First-principles data

| Compound | Symmetry | Case | Theory | Remark | Result |
|---|---|---|---|---|---|
| Cu5Au4Zn | C2/m | - | r2SCAN | - | absorption cross section per particle volume (C_abs/V) for a small sphere immersed in water, 400 to 700 nm 29 μm²/μm³; absorption cross section per particle volume (C_abs/V) for a small sphere immersed in water, 700 to 1350 nm 1.2 μm²/μm³ |
| NbTaCd₄N₆ | C2 | - | HISS | - | average electron effective mass 0.55 mₑ |
| IrRu₃Y₂ | P6₃/mmc | (0001) surface plane, top layer Ir, then Y | r2SCAN | - | work function Φ 3.13 eV |
| Cd₃Nb | Pm3̄m | - | r2SCAN | - | bulk modulus K 105 GPa |
| PdCl₃ (palladium(III) chloride) | C2/c | - | r2SCAN | - | minimum palladium–chlorine bond distance d_min 2.32 Å |
| orthorhombic Ta₃N₅(001) with a rhombohedral RbLuS₂(0001) overlayer | - | - | r2SCAN+rVV10 with HSE06 band edges | - | Ev(RbLuS₂) - Ev(Ta₃N₅) 1.95 eV; Ec(RbLuS₂) - Ec(Ta₃N₅) 2.95 eV |
| Y₃Ge₃Si₂ | P6̄2m | - | r2SCAN | - | interband contribution to ε2 at 0.5 eV 57; interband contribution to ε2 at 0.75 eV 30; interband contribution to ε2 at 1 eV 28; interband contribution to ε2 at 1.25 eV 23; interband contribution to ε2 at 1.5 eV 27; interband contribution to ε2 at 2 eV 24 |
| YLuZnIn | I4/mmm | - | HSE06 | - | cell volume per atom 24.0 Å^3/atom |
| monoclinic Nb₆C₅ | - | dilute Sn dopant | r2SCAN | it replaces Nb; with a chemical potential of -1.28 eV for the replaced atom | solution energy relative to the elemental solute 4.14 eV |
| CsLaZnF6 | P312 | - | PBEsol+U | - | calculated minimum direct band gap 5.994 eV |
| Na₃As (trisodium arsenide) | P6₃/mmc | holes in the valence band | HSE06+SOC | - | thermoelectric power (TEP) at 900 K with doping of 1e+18 per cubic centimetre -180 uV/K; thermoelectric power (TEP) at 900 K with doping of 1e+19 per cubic centimetre 505 uV/K; thermoelectric power (TEP) at 900 K with doping of 1e+20 per cubic centimetre 374 uV/K; thermoelectric power (TEP) at 900 K with doping of 1e+21 per cubic centimetre 194 uV/K |
| Np₂AcK₃Te₆ | C2/m | - | r2SCAN+rVV10 | - | calculated Eg 1.00 eV |